{"compound": "C₂₂H₃₄I₆N₂Pd₂", "space_group": "P1̄", "method": "r2SCAN+rVV10", "energy above hull [meV/atom]": 103, "cohesive energy [eV/atom]": 4.32, "density [g/cm³]": 2.81, "formation energy with spin-orbit coupling [eV/atom]": -0.137}
{"compound": "MgNi₄O₅(O₂)₂", "space_group": "P2/c", "method": "r2SCAN+U", "energy above hull [meV/atom]": 225, "density [g/cm³]": 3.78}
{"compound": "SbXeF₇", "space_group": "P2₁/c", "method": "r2SCAN+rVV10", "energy above hull [meV/atom]": 0.0, "cohesive energy [eV/atom]": 2.89, "density [g/cm³]": 4.24, "formation energy with spin-orbit coupling [eV/atom]": -1.898}
{"compound": "Ag₅GeO₄", "space_group": "P2₁/c", "method": "DFT-r2SCAN", "energy above hull [meV/atom]": 0.0, "cohesive energy [eV/atom]": 3.61, "density [g/cm³]": 7.72}
{"compound": "C13H9ClF5N", "space_group": "Pc", "method": "r2SCAN+rVV10", "energy above hull [meV/atom]": 315, "cohesive energy [eV/atom]": 4.95, "density [g/cm³]": 1.62}
{"compound": "BaCa2F7", "space_group": "C2/m", "method": "DFT-r2SCAN", "energy above hull [meV/atom]": 52, "cohesive energy [eV/atom]": 4.99, "density [g/cm³]": 4.09}
{"compound": "C12HNF10", "space_group": "C2", "method": "r2SCAN+rVV10", "energy above hull [meV/atom]": 331, "cohesive energy [eV/atom]": 5.29, "density [g/cm³]": 2.23}
{"compound": "K₂Nb₃Cl₉", "space_group": "C2/m", "method": "r2SCAN+rVV10", "energy above hull [meV/atom]": 0.0, "cohesive energy [eV/atom]": 4.26, "density [g/cm³]": 3.23}
{"compound": "gold(II) sulfate (AuSO₄)", "space_group": "C2/c", "method": "DFT-r2SCAN", "energy above hull [meV/atom]": 68, "cohesive energy [eV/atom]": 3.81, "density [g/cm³]": 5.65, "formation energy with spin-orbit coupling [eV/atom]": -0.855}
{"compound": "TlTc(SO₄)₂", "space_group": "R3̄", "method": "DFT-r2SCAN", "energy above hull [meV/atom]": 21, "cohesive energy [eV/atom]": 4.46, "density [g/cm³]": 4.85, "formation energy with spin-orbit coupling [eV/atom]": -1.361}
{"compound": "C8H7N3", "space_group": "P21/c", "method": "r2SCAN+rVV10", "energy above hull [meV/atom]": 169, "cohesive energy [eV/atom]": 5.16, "density [g/cm³]": 1.47}
{"compound": "Hf2TiSe6", "space_group": "C2/m", "method": "r2SCAN+rVV10", "energy above hull [meV/atom]": 21, "cohesive energy [eV/atom]": 5.28, "density [g/cm³]": 6.52, "formation energy with spin-orbit coupling [eV/atom]": -1.443}
{"compound": "TlCaTeBr", "space_group": "R3m", "method": "r2SCAN+rVV10", "energy above hull [meV/atom]": 35, "cohesive energy [eV/atom]": 3.58, "density [g/cm³]": 5.46, "formation energy with spin-orbit coupling [eV/atom]": -1.404}
{"compound": "K₂La₂Ti₃O₁₀", "space_group": "I4/mmm", "method": "DFT-r2SCAN", "energy above hull [meV/atom]": 0.0, "cohesive energy [eV/atom]": 6.38, "density [g/cm³]": 4.89}
{"compound": "Rb₂AcNp₂O₇", "space_group": "P2₁", "method": "r2SCAN+U", "energy above hull [meV/atom]": 11, "density [g/cm³]": 7.45}
{"compound": "La₂Pr₂O₄Se₃", "space_group": "Amm2", "method": "DFT-r2SCAN", "remark": "4f levels left out", "energy above hull [meV/atom]": 0.0, "density [g/cm³]": 6.22}
{"compound": "turquoise (CuAl₆(PO₄)₄(OH)₈·4H₂O)", "method": "r2SCAN+U", "energy above hull [meV/atom]": 0.0, "density [g/cm³]": 2.95, "lab value": "density = 2.84 g/cm³ (turquoise, single crystal)"}
{"compound": "KEuMnO₃", "space_group": "Cmcm", "method": "r2SCAN+U", "energy above hull [meV/atom]": 137, "density [g/cm³]": 4.60}
{"compound": "NaAgCeCl₆", "space_group": "P3̄1c", "method": "r2SCAN+rVV10", "energy above hull [meV/atom]": 9, "cohesive energy [eV/atom]": 3.73, "density [g/cm³]": 3.37}
{"compound": "CsPrHgSe₃", "space_group": "Cmcm", "method": "r2SCAN+rVV10", "remark": "4f levels left out", "energy above hull [meV/atom]": 0.0, "density [g/cm³]": 6.06, "formation energy with spin-orbit coupling [eV/atom]": -1.458, "lab value": "density = 6.153 g/cm³ (orthorhombic, 153 K, calculated from X-ray cell)"}
{"compound": "Rb₃GdI₆", "space_group": "C2", "method": "r2SCAN+rVV10", "energy above hull [meV/atom]": 56, "cohesive energy [eV/atom]": 3.19, "density [g/cm³]": 3.80, "formation energy with spin-orbit coupling [eV/atom]": -1.623}
{"compound": "BaNiS2", "space_group": "Cmcm", "method": "DFT-r2SCAN", "energy above hull [meV/atom]": 23, "cohesive energy [eV/atom]": 4.58, "density [g/cm³]": 4.50, "lab value": "BaNiS2 (tetragonal, P4/nmm): density = 4.93 g/cm³ (single crystal, from cell volume, X-ray)"}
{"compound": "KO2", "space_group": "Immm", "method": "DFT-r2SCAN", "energy above hull [meV/atom]": 0.0, "cohesive energy [eV/atom]": 3.12, "density [g/cm³]": 2.34, "lab value": "KO2 (I4/mmm): density = 2.14 g/cm³ (calculated from lattice constants, X-ray)"}
{"compound": "GaPSe₂S₂", "space_group": "P222", "method": "r2SCAN+rVV10", "energy above hull [meV/atom]": 54, "cohesive energy [eV/atom]": 3.40, "density [g/cm³]": 3.34}
{"compound": "KGePo₃", "space_group": "P1̄", "method": "r2SCAN+rVV10", "energy above hull [meV/atom]": 57, "cohesive energy [eV/atom]": 2.79, "density [g/cm³]": 6.53, "formation energy with spin-orbit coupling [eV/atom]": -0.278}
{"compound": "Cs₃Tb₂Br₉", "space_group": "R3̄c", "method": "r2SCAN+rVV10", "remark": "4f levels left out", "energy above hull [meV/atom]": 0.0, "density [g/cm³]": 4.71}
{"compound": "Li₃TlU₂Se₆", "space_group": "C2/m", "method": "r2SCAN+rVV10", "energy above hull [meV/atom]": 75, "cohesive energy [eV/atom]": 4.26, "density [g/cm³]": 6.45, "formation energy with spin-orbit coupling [eV/atom]": -1.298}
{"compound": "C₂₂H₁₄Cl₂F₄N₆O₂Zn", "space_group": "C2", "method": "r2SCAN+rVV10", "energy above hull [meV/atom]": 293, "cohesive energy [eV/atom]": 5.11, "density [g/cm³]": 1.84}
{"compound": "Cs6MgCl8", "space_group": "Fm-3m", "method": "r2SCAN+rVV10", "energy above hull [meV/atom]": 76, "cohesive energy [eV/atom]": 3.40, "density [g/cm³]": 2.99}
{"compound": "Rb2Sn2Te3", "space_group": "C2/c", "method": "r2SCAN+rVV10", "energy above hull [meV/atom]": 57, "cohesive energy [eV/atom]": 3.00, "density [g/cm³]": 4.78, "formation energy with spin-orbit coupling [eV/atom]": -0.691}
{"compound": "PuO(CO₃)", "space_group": "P6₃/mmc", "method": "r2SCAN+U", "energy above hull [meV/atom]": 36, "density [g/cm³]": 5.93}
{"compound": "CoFeP2O7", "space_group": "P1", "method": "r2SCAN+U", "energy above hull [meV/atom]": 5, "density [g/cm³]": 3.96}